Calculated properties

According to r²SCAN+rVV10, the RbTmS2(0001) (R-3m)/CaGeN2(110) (I-42d) interface has a work of separation W_sep of 0.429 J m-2, a shortest film–substrate distance of 2.58 Å and an interface dipole potential of -4.34 eV.
At the r2SCAN meta-GGA level, La4Y15Sc (P4/mmm) shows a PDOS(E_F) of lanthanum 5d orbitals per eV per atom of La of 0.66, a PDOS(E_F) of lanthanum 4f orbitals per eV per atom of La of 0.083, a PDOS(E_F) of yttrium 4d orbitals per eV per atom of Y of 0.63 and a PDOS(E_F) of scandium 3d orbitals per eV per atom of Sc of 0.88.
According to PBEsol+D3(BJ), CsSbS2 (R3m) has an electron effective mass of 0.22 m_e.
At the r²SCAN+rVV10 level, the AlAs(110) (F-43m)/CuGaSe2(110) (I-42d) interface shows a work of separation W_sep of 1.52 J m-2, a shortest film–substrate distance of 2.34 Å and an interface dipole potential of -0.0445 eV.
At the r2SCAN meta-GGA level, Ba2Ir2In3Sn (Cm) shows a number of electrons in occupied 5p states per In atom of 2.3, a centre of gravity of the occupied In 5p states with respect to the Fermi energy of -2.78 eV, a number of electrons in occupied 5s states per Sn atom of 1.5, a centre of gravity of the occupied Sn 5s states with respect to the Fermi energy of -7.54 eV, a number of electrons in occupied 5p states per Sn atom of 2.9 and a centre of gravity of the occupied Sn 5p states with respect to the Fermi energy of -2.97 eV.
At the r²SCAN with HSE06 band edges level, Li at an interstitial site in paratellurite (tellurium dioxide) shows a number of unpaired electrons per defect of charge +1 of 0.00 and a number of unpaired electrons per defect of charge 0 of 1.
According to r2SCAN meta-GGA, CsRbHgF6 (P3m1) has a ΔE_hull of 2 meV/atom, an E_coh per atom of 2.81 eV per atom, a density of 5.35 g/cm^3 and an energy of formation including the spin-orbit interaction of -2.028 eV per atom.
At the r2SCAN meta-GGA level, Sc3Al5O12 (Ia-3d) shows a 4-phonon to total scattering rate ratio for heat-carrying modes (phonon BTE, r2SCAN, 300 K) of 5.0 %.
According to DFT (PBEsol), WMo2Co2 (I4mm) has a net spin moment of 0.31 μB/atom.
At the r2SCAN meta-GGA level, Ba3Pd2Ga9 (Immm) shows an unscreened Drude plasma frequency ħω_p of 3.31 eV, a minimum principal-axis bare plasma energy ħω_p,min of 3.03 eV, a position of the lowest plasmon resonance of 11.72 eV, a localized surface plasmon resonance quality factor −ε_1/ε_2 at 633 nm of 0.12, a total solar absorptance of an opaque surface of 42 % and a visible light transmittance of a 10 nm film of 22 %.
At the r²SCAN+rVV10 level, K2TlPaS4 (P2/m) shows a m_h* (7° from c) of 0.41 m_e, a b-axis hole effective mass of 0.89 m_e and a hole effective mass at 7° from the normal to the bc plane of 3.5 m_e.
According to MACE-MPA-0 (machine-learned potential), D019 Ti3Sn (P63/mmc) has a formation energy of -0.31 eV per atom.
According to DFT (PBEsol), a neutral vacancy on the O sublattice in AgTaO3 (silver tantalate) (R-3c) has a change in total supercell magnetisation on introducing a vacancy of 0.00 μB.
According to r²SCAN+U, Ba2FeSnO6 (Fm-3m) has a mean Bader atomic volume of barium of 20.8 Å3, a mean Bader atomic volume of iron of 7.1 Å3, a mean Bader atomic volume of tin of 9.7 Å3 and a mean Bader atomic volume of oxygen of 12.5 Å3.
At the HSE06 hybrid DFT level, LiAgInCl3 (Imm2) shows a calculated energy gap of 3.46 eV.
According to r2SCAN meta-GGA, ScZrCr4 (I-4m2) has an unscreened Drude plasma frequency ħω_p of 2.54 eV, a minimum principal-axis bare plasma energy ħω_p,min of 2.15 eV, a position of the lowest plasmon resonance of 11.17 eV, a total solar absorptance of an opaque surface of 45 %, a visible light transmittance of a 10 nm film of 23 % and a spectral extent of optical hyperbolicity of 0.00 eV.
According to r2SCAN meta-GGA, TiCoNiZn (F-43m) has a volume of 12.3 Å³ per atom.
According to HSE06 hybrid DFT, a neutral Cu vacancy (next to 1 Co and 5 Cu) in TaNbCo2Cu2 (Cm) (36-atom cell) has a D(E) averaged from about 0.4 eV below to about 0.4 eV above E_F of 0.743 states/eV per atom.
According to DD-RSH-CAM, a Li-for-Cd substitution in Cd2(SO4)(OH)2 (C2/c) (remark: further charges may be stable) has an acceptor level (0/-1) above E_v of 2.61 eV and an acceptor level (0/-1) below E_c of 4.31 eV.
According to HSE06 hybrid DFT, Cl on O's site in amorphous ZrSiO4 (mean over sites) (remark: this method missed its lab check; a learned potential made the glass) has a vertical charge transition level above the VBM, charge 0 to +1 of 3.13 eV and a vertical defect level below E_c, charge state 0 to +1 of 2.48 eV.
According to r2SCAN meta-GGA, Au2AgAl (Cmmm) (using the Au2AgZn cell parameters) has a D(E) averaged from about 0.2 eV below to about 0.2 eV above E_F of 0.297 states/eV per atom, a mean magnitude of the group velocity on the Fermi surface of 9.645 10⁵ m/s, a Drude ħω_p (rms average over x, y and z) of 7.659 eV and an orientation-averaged ρλ product of 10.09 10⁻¹⁶ Ω m².
According to r2SCAN meta-GGA, a Gd-for-Al substitution in a-O60Al40 (site-averaged) (remark: the same calculation in HSE06 failed its lab check; a learned potential made the glass) has a donor level (+1/0) above E_v of 0.15 eV and an acceptor level (0/-1) above E_v of 4.54 eV.
According to r²SCAN+rVV10 shifted to the HSE06 gap, Li2CaCeTe4 (P2/m) has a calculated offset of the absorption onset above the band gap of 0.50 eV, a photon energy at which the direct absorption coefficient reaches 10 μm⁻¹ of 1.96 eV, an α at 589 nm (direct transitions only) of 27 per μm and a photovoltaic efficiency limit of a 0.5 μm film from direct optical transitions of 19.2 %.
At the r2SCAN meta-GGA level, Y5RuRh4 (P4/mmm) shows a shear modulus G of 43.1 GPa, a Young modulus of 115 GPa, a Poisson ratio of 0.34, a density of 8.01 g/cm^3, an inverse volume compressibility of 118 GPa and a universal anisotropy index A^U of 0.09.